Simulation summary

CdEuB5O10 (space group P21/c)
functional: r²SCAN
average vibrational frequency of the europium atoms: 123 1/cm
average vibrational frequency of the cadmium atoms: 137 1/cm
average vibrational frequency of the boron atoms: 867 1/cm
average vibrational frequency of the oxygen atoms: 565 1/cm